* SnPb3 (P-4m2): r2SCAN unit cell volume 161.2 Å³, number of atoms in the cell 4
* AlRh3Y2 (R-3m): r2SCAN+rVV10 volume of the unit cell (hexagonal axes, Z = 3) 316.3 Å³